{"compound": "trigonal Sc2Zr3N4", "space_group": "P-3m1, #164", "method": "r2SCAN meta-GGA", "unit-cell volume [Å³]": 118.6, "number of atoms in the cell": 9}